Compound  Symmetry  Method  Calculated lowest direct G₀W₀ quasiparticle gap including SOC [eV]  Smallest vertical gap minus band gap by single-shot GW including spin-orbit effects [eV]
Al2GeSe  P-4m2  G₀W₀@r2SCAN (with r2SCAN's spin-orbit coupling added)  1.44  0.00
Cs2SeS  Imm2  G₀W₀@r2SCAN (with r2SCAN's spin-orbit coupling added)  3.99  0.24